First-principles data

r2SCAN+rVV10 predicts that the NiAs(10-10)/trigonal GeO2(10-11) interface has a shortest nearest-neighbor distance across the interface of 1.83 Å.

r2SCAN+rVV10 gives the Al(110)/ZrMo2O8(001) interface a shortest nearest-neighbor distance across the interface of 1.77 Å and an interface dipole of -0.748 eV.

r2SCAN+rVV10 gives the AuZn(111)/DyCl3(010) interface a shortest nearest-neighbor distance across the interface of 2.96 Å and an interface dipole of 0.52 eV.

r2SCAN+rVV10 predicts that the Au(111)/GeS(100) interface has a shortest nearest-neighbor distance across the interface of 2.67 Å and an interface dipole of 0.735 eV.

r2SCAN+rVV10 predicts that P42/mnm IrO2(100) on I4mm BaSrTi2O6(100) [perovskite (110)] has a shortest nearest-neighbor distance across the interface of 1.97 Å and an interface dipole of 1.68 eV.

r2SCAN+rVV10 gives the Y4C5(110)/Si(111) interface a shortest nearest-neighbor distance across the interface of 1.93 Å and an interface dipole of -1.29 eV.

r2SCAN+rVV10 gives the SrTl(100)/Cu2MgSiSe4(010) interface a shortest nearest-neighbor distance across the interface of 2.79 Å and an interface dipole of -1.16 eV.

r2SCAN+rVV10 gives the Ti2InN(0001)/InS(101) interface a shortest nearest-neighbor distance across the interface of 2.40 Å and an interface dipole of 0.320 eV.

r2SCAN+rVV10 gives Fm-3m Pd(110) on Cmmm Ta5B6(010) a shortest nearest-neighbor distance across the interface of 1.91 Å.

r2SCAN+rVV10 gives the Ti2AlC(0001)/Sr3P4(010) interface a shortest nearest-neighbor distance across the interface of 2.34 Å and an interface dipole of 1.96 eV.

r2SCAN+rVV10 predicts that the MgAu(100)/Ca2Ta2O7(100) interface has a shortest nearest-neighbor distance across the interface of 1.99 Å and an interface dipole of 0.10 eV.

r2SCAN+rVV10 predicts that the Pt(100)/NbFeSb(100) interface has a shortest nearest-neighbor distance across the interface of 2.38 Å and an interface dipole of 2.07 eV.

r2SCAN+rVV10 predicts that P4/mbm Hf3Si2(100) on P42/mnm MgF2(110) has a shortest nearest-neighbor distance across the interface of 2.18 Å and an interface dipole of -0.254 eV.

r2SCAN+rVV10 predicts that the TiGe2(010)/Ga4GeO8(20-1) interface has a shortest nearest-neighbor distance across the interface of 2.04 Å and an interface dipole of -1.16 eV.

r2SCAN+rVV10 gives the Cr3Si(110)/HfSe3(001) interface a shortest nearest-neighbor distance across the interface of 2.27 Å and an interface dipole of -0.56 eV.

r2SCAN+rVV10 gives P-421c Pd4Se(110) on F-43m HoNiSb(110) a shortest nearest-neighbor distance across the interface of 2.52 Å and an interface dipole of 1.02 eV.

r2SCAN+rVV10 gives the Mn2Au(001)/NaCl(110) interface a shortest nearest-neighbor distance across the interface of 2.66 Å and an interface dipole of 0.882 eV.

r2SCAN+rVV10 gives Fm-3m Au(111) on Fd-3m ZnAl2O4(111) a shortest nearest-neighbor distance across the interface of 2.36 Å.

r2SCAN+rVV10 predicts that the V2AlC(0001)/BaZrO3(100) interface has a shortest nearest-neighbor distance across the interface of 2.05 Å and an interface dipole of 2.60 eV.

r2SCAN+rVV10 gives the PdSb2(111)/Bi(0001) interface a shortest nearest-neighbor distance across the interface of 2.73 Å.

r2SCAN+rVV10 gives the ZrB2(0001)/ZnSe(111)A interface, fit 3 a shortest nearest-neighbor distance across the interface of 2.66 Å and an interface dipole of 1.29 eV.

r2SCAN+rVV10 gives the NiS(02-21)/InSb(110) interface a shortest nearest-neighbor distance across the interface of 2.52 Å and an interface dipole of 0.97 eV.

r2SCAN+rVV10 gives the Pb2ZrTiO6(100) [perovskite (110)]/Sr2Ta2O7(010) interface a shortest nearest-neighbor distance across the interface of 2.38 Å.

r2SCAN+rVV10 predicts that Fd-3m Bi2Ir2O7(111) on P63/mmc Li3P(0001) has a shortest nearest-neighbor distance across the interface of 1.88 Å and an interface dipole of 1.47 eV.

r2SCAN+rVV10 gives the La2Si2O7(011)/cubic PbTiO3(110) interface a shortest nearest-neighbor distance across the interface of 2.25 Å and an interface dipole of -0.73 eV.

r2SCAN+rVV10 predicts that Fm-3m NbN(100) on P-4m2 AlGaAs2(112) [zincblende (110)] has a shortest nearest-neighbor distance across the interface of 2.68 Å and an interface dipole of -1.78 eV.

r2SCAN+rVV10 gives Pnma SrRuO3(010) on P-4m2 Ga2AsP(001) [zincblende (100)] a shortest nearest-neighbor distance across the interface of 1.83 Å and an interface dipole of 0.601 eV.

r2SCAN+rVV10 predicts that the NbAs(001)/InP(110) interface has a shortest nearest-neighbor distance across the interface of 2.53 Å.

r2SCAN+rVV10 gives the WN(0001)/K2Te(111) interface a shortest nearest-neighbor distance across the interface of 2.77 Å and an interface dipole of 3.49 eV.

r2SCAN+rVV10 predicts that the NdCd(110)/tetragonal PbTiO3(100) interface has a shortest nearest-neighbor distance across the interface of 2.37 Å and an interface dipole of -0.04 eV.

r2SCAN+rVV10 predicts that the Ta2N(10-10)/CuCl(110) interface has a shortest nearest-neighbor distance across the interface of 2.10 Å and an interface dipole of -0.14 eV.

r2SCAN+rVV10 predicts that Pn-3m SiC2N4(111) on Fm-3m SnTe(111) has a shortest nearest-neighbor distance across the interface of 2.31 Å.